AlCuLa (Pnma) by r2SCAN => hull distance 1 meV atom⁻¹, cohesion energy 4.19 eV atom⁻¹, density of states at the Fermi energy 0.62 per eV per atom, γ_band 4.41 mJ/(mol K²), density ρ 6.05 g/cm^3